Simulation summary

BHO (No. 155)
functional: r²SCAN
density ρ: 1.11 g cm⁻³
energy relative to competing phases: 104 meV per atom
cohesive energy per atom: 5.12 eV/atom

lithium borohydride (No. 137)
functional: r²SCAN
density ρ: 0.78 g cm⁻³
energy relative to competing phases: 31 meV per atom
cohesive energy per atom: 3.19 eV/atom
lab value: LiBH4 (phase not stated): density 0.66 g/cm³ (298 K, orthorhombic)

intermetallic LaMn4Sn2 (No. 129)
functional: r²SCAN
density ρ: 6.59 g cm⁻³
energy relative to competing phases: 18 meV per atom
cohesive energy per atom: 3.65 eV/atom
D(EF): 0.52 per eV per atom

hexagonal Ge2Sb2Te5 (P-3m1)
functional: r2SCAN+D4
density ρ: 6.17 g cm⁻³
D(EF): 0.05 per eV per atom
lab value: density 6.35 g/cm³ (trigonal, single crystal, X-ray density)

NiPd2F6 (nickel palladium fluoride) (No. 136)
functional: r²SCAN
density ρ: 5.47 g cm⁻³
energy relative to competing phases: 13 meV per atom
cohesive energy per atom: 3.69 eV/atom

potassium amide (No. 11)
functional: vdW-DF3-opt2
density ρ: 1.78 g cm⁻³
energy relative to competing phases: -79 meV per atom
lab value: density 1.62 g/cm³

NaSrBi (P-62m)
functional: r2SCAN+rVV10
density ρ: 5.37 g cm⁻³
energy relative to competing phases: -76 meV per atom
cohesive energy per atom: 2.79 eV/atom

Mn2Al3Si (C2)
functional: GGA-PBE
density ρ: 4.73 g cm⁻³
energy relative to competing phases: 58 meV per atom
cohesive energy per atom: 4.04 eV/atom
D(EF): 0.65 per eV per atom

marcasite-type copper diselenide
functional: r²SCAN
density ρ: 6.27 g cm⁻³
cohesive energy per atom: 3.12 eV/atom
D(EF): 0.47 per eV per atom

ClNZn2 (No. 115)
functional: r²SCAN
density ρ: 4.65 g cm⁻³
energy relative to competing phases: 87 meV per atom
cohesive energy per atom: 2.82 eV/atom

MgTi2N3 (Immm)
functional: r²SCAN
density ρ: 4.69 g cm⁻³
energy relative to competing phases: 5 meV per atom
cohesive energy per atom: 5.94 eV/atom
D(EF): 0.27 per eV per atom

HfRhSi (hafnium rhodium silicide) (No. 62)
functional: r²SCAN
density ρ: 10.97 g cm⁻³
cohesive energy per atom: 6.61 eV/atom
D(EF): 0.64 per eV per atom

KrTe4W2 (No. 164)
functional: r²SCAN
density ρ: 7.68 g cm⁻³
energy relative to competing phases: 45 meV per atom
cohesive energy per atom: 3.64 eV/atom

KLi2As (potassium lithium arsenide) (No. 59)
functional: r2SCAN+rVV10
density ρ: 2.32 g cm⁻³
energy relative to competing phases: -13 meV per atom
cohesive energy per atom: 2.52 eV/atom

intermetallic Os2TaIn (No. 225)
functional: r²SCAN
density ρ: 17.37 g cm⁻³
cohesive energy per atom: 6.80 eV/atom

CsK4CuO3 (cesium potassium copper oxide) (No. 123), spin polarization neglected
functional: r²SCAN
density ρ: 3.31 g cm⁻³

alpha-quartz beryllium fluoride
functional: GGA-PBEsol
density ρ: 2.29 g cm⁻³
lab value: BeF2 (amorphous, glass): density 1.99 g/cm³

ClLaNb2O7Rb2 (No. 123)
functional: r²SCAN
density ρ: 4.69 g cm⁻³
energy relative to competing phases: 19 meV per atom
cohesive energy per atom: 5.99 eV/atom

BeP2O6 (P21/c)
functional: r2SCAN+rVV10
density ρ: 2.00 g cm⁻³
cohesive energy per atom: 5.62 eV/atom

Mn5F12 (manganese fluoride) (No. 12)
functional: r²SCAN
density ρ: 3.74 g cm⁻³
energy relative to competing phases: 21 meV per atom
cohesive energy per atom: 4.43 eV/atom

LaMnNi4 (F-43m)
functional: r²SCAN
density ρ: 8.21 g cm⁻³
energy relative to competing phases: 76 meV per atom
cohesive energy per atom: 4.49 eV/atom
D(EF): 0.82 per eV per atom

TaMo2C (tantalum molybdenum carbide) (No. 139)
functional: r²SCAN
density ρ: 11.59 g cm⁻³
cohesive energy per atom: 7.02 eV/atom
D(EF): 0.36 per eV per atom

SrGa4O7 (strontium gallium oxide) (No. 15)
functional: r²SCAN
density ρ: 4.65 g cm⁻³
energy relative to competing phases: 4 meV per atom
cohesive energy per atom: 5.06 eV/atom

Rb2PtP2 (Cmcm)
functional: GGA-PBE
density ρ: 4.61 g cm⁻³
energy relative to competing phases: 223 meV per atom
cohesive energy per atom: 3.12 eV/atom
D(EF): 0.36 per eV per atom

FeMoO12S3 (No. 14)
functional: r²SCAN
density ρ: 3.38 g cm⁻³
energy relative to competing phases: 17 meV per atom
cohesive energy per atom: 4.65 eV/atom

intermetallic PaNiPt2 (No. 63)
functional: r²SCAN
density ρ: 16.70 g cm⁻³
energy relative to competing phases: 32 meV per atom
cohesive energy per atom: 6.47 eV/atom
D(EF): 0.47 per eV per atom

Li2BaSnS4 (lithium barium tin sulfide) (No. 121)
functional: r²SCAN
density ρ: 3.45 g cm⁻³
cohesive energy per atom: 3.99 eV/atom
lab value: density 3.52 g/cm³ (tetragonal, calculated from X-ray cell)

intermetallic TiV2Ni7 (No. 12)
functional: r²SCAN
density ρ: 8.21 g cm⁻³
energy relative to competing phases: 52 meV per atom
cohesive energy per atom: 4.93 eV/atom
D(EF): 0.52 per eV per atom

palladium(II) chloride (No. 164)
functional: GGA-PBE
density ρ: 3.39 g cm⁻³
energy relative to competing phases: -545 meV per atom
cohesive energy per atom: 2.73 eV/atom
lab value: PdCl2 (phase not stated): density 4 g/cm³ (291 K), cohesive energy 2.83 eV per atom (heats of formation)

Ag2Se3Si (No. 1)
functional: r2SCAN+rVV10
density ρ: 5.88 g cm⁻³
energy relative to competing phases: 21 meV per atom
cohesive energy per atom: 3.52 eV/atom

RbKWO4 (C2/m)
functional: r²SCAN
density ρ: 4.60 g cm⁻³
energy relative to competing phases: 1 meV per atom
cohesive energy per atom: 5.36 eV/atom

potassium pyrocarbonate (No. 44)
functional: r²SCAN
density ρ: 2.21 g cm⁻³
energy relative to competing phases: 22 meV per atom
cohesive energy per atom: 5.17 eV/atom